At the r2SCAN+U shifted to the HSE06 gap level, Na6Mn2V4O15 [P2/c] shows an onset of direct absorption at 1 per μm of 3.10 eV, a computed onset above band gap of 0.01 eV, an onset of direct absorption at 10 per μm of 4.10 eV, a direct absorption at 589 nm of 0.00 per μm and an efficiency of an ideal solar cell 0.5 μm thick by direct absorption of 3.3 %.

According to r2SCAN+rVV10 shifted to the HSE06 gap, CaNp2Cl8 [C2/m] has an onset of direct absorption at 1 per μm of 3.54 eV, a computed onset above band gap of 0.05 eV, an onset of direct absorption at 10 per μm of 3.57 eV, a direct absorption at 589 nm of 0.00 per μm and an efficiency of an ideal solar cell 0.5 μm thick by direct absorption of 1.1 %.

At the r2SCAN+rVV10 shifted to the HSE06 gap level, C13H10Ag3As2NO5 [P-1] shows an onset of direct absorption at 1 per μm of 3.88 eV, a computed onset above band gap of 0.34 eV, an onset of direct absorption at 10 per μm of 4.78 eV, a direct absorption at 589 nm of 0.00 per μm and an efficiency of an ideal solar cell 0.5 μm thick by direct absorption of 0.2 %.

According to r2SCAN+rVV10 shifted to the HSE06 gap, TiICl3 [P2_1/m] has an onset of direct absorption at 1 per μm of 2.90 eV, a computed onset above band gap of 0.12 eV, a direct absorption at 589 nm of 0.00 per μm and an efficiency of an ideal solar cell 0.5 μm thick by direct absorption of 5.6 %.

According to r2SCAN shifted to the HSE06 gap, KNpN2 [C2/m] has an onset of direct absorption at 1 per μm of 2.95 eV, a computed onset above band gap of 0.11 eV, an onset of direct absorption at 10 per μm of 2.97 eV, a direct absorption at 589 nm of 0.00 per μm and an efficiency of an ideal solar cell 0.5 μm thick by direct absorption of 5.0 %.

According to r2SCAN+rVV10 shifted to the HSE06 gap, Pb2ZnO2I2 [C2/m] has an onset of direct absorption at 1 per μm of 3.26 eV, a computed onset above band gap of 0.13 eV, an onset of direct absorption at 10 per μm of 3.78 eV, a direct absorption at 589 nm of 0.00 per μm and an efficiency of an ideal solar cell 0.5 μm thick by direct absorption of 2.4 %.

At the r2SCAN shifted to the HSE06 gap + SOC level, LiBiP2O7 [P2_1] shows an onset of direct absorption at 1 per μm of 4.92 eV, a computed onset above band gap of 0.10 eV, an onset of direct absorption at 10 per μm of 4.97 eV, a direct absorption at 589 nm of 0.00 per μm and an efficiency of an ideal solar cell 0.5 μm thick by direct absorption of 0.0 %.

According to r2SCAN shifted to the HSE06 gap, MgTcF6 [P-31c] has an onset of direct absorption at 1 per μm of 4.54 eV, a computed onset above band gap of 0.07 eV, an onset of direct absorption at 10 per μm of 7.26 eV, a direct absorption at 589 nm of 0.00 per μm and an efficiency of an ideal solar cell 0.5 μm thick by direct absorption of 0.0 %.

At the r2SCAN shifted to the HSE06 gap level, barite-type BaBeF4 shows an onset of direct absorption at 1 per μm of 10.20 eV, a computed onset above band gap of 0.15 eV, an onset of direct absorption at 10 per μm of 10.75 eV, a direct absorption at 589 nm of 0.00 per μm and an efficiency of an ideal solar cell 0.5 μm thick by direct absorption of 0.0 %.

According to r2SCAN shifted to the HSE06 gap, CaSe2O5 [Pbcn] has an onset of direct absorption at 1 per μm of 4.92 eV, a computed onset above band gap of 0.09 eV, an onset of direct absorption at 10 per μm of 5.34 eV, a direct absorption at 589 nm of 0.00 per μm and an efficiency of an ideal solar cell 0.5 μm thick by direct absorption of 0.0 %.

According to r2SCAN+rVV10 shifted to the HSE06 gap, C15H11ClN2O3 [P-1] has an onset of direct absorption at 1 per μm of 4.30 eV, a computed onset above band gap of 0.01 eV, an onset of direct absorption at 10 per μm of 4.37 eV, a direct absorption at 589 nm of 0.00 per μm and an efficiency of an ideal solar cell 0.5 μm thick by direct absorption of 0.0 %.

At the r2SCAN shifted to the HSE06 gap level, NaSrAmWO6 [Cm] shows an onset of direct absorption at 1 per μm of 3.17 eV, a computed onset above band gap of 0.12 eV, an onset of direct absorption at 10 per μm of 3.22 eV, a direct absorption at 589 nm of 0.00 per μm and an efficiency of an ideal solar cell 0.5 μm thick by direct absorption of 2.3 %.

According to r2SCAN shifted to the HSE06 gap, Lu2Ge2O7 [P-1] has an onset of direct absorption at 1 per μm of 5.51 eV, a computed onset above band gap of 0.20 eV, an onset of direct absorption at 10 per μm of 6.69 eV, a direct absorption at 589 nm of 0.00 per μm and an efficiency of an ideal solar cell 0.5 μm thick by direct absorption of 0.0 %.

According to r2SCAN shifted to the HSE06 gap, KZnInF6 [P-31c] has an onset of direct absorption at 1 per μm of 7.65 eV, a computed onset above band gap of 0.89 eV, an onset of direct absorption at 10 per μm of 8.28 eV, a direct absorption at 589 nm of 0.00 per μm and an efficiency of an ideal solar cell 0.5 μm thick by direct absorption of 0.0 %.

At the r2SCAN+U+rVV10 shifted to the HSE06 gap level, C14H28CoN2O12 [P-1] shows an onset of direct absorption at 1 per μm of 3.25 eV, a computed onset above band gap of 0.03 eV, an onset of direct absorption at 10 per μm of 3.35 eV, a direct absorption at 589 nm of 0.00 per μm and an efficiency of an ideal solar cell 0.5 μm thick by direct absorption of 1.8 %.

At the r2SCAN+rVV10 shifted to the HSE06 gap level, C9H8Br2O3 [P2_1] shows an onset of direct absorption at 1 per μm of 3.43 eV, a computed onset above band gap of 0.19 eV, an onset of direct absorption at 10 per μm of 3.75 eV, a direct absorption at 589 nm of 0.00 per μm and an efficiency of an ideal solar cell 0.5 μm thick by direct absorption of 1.5 %.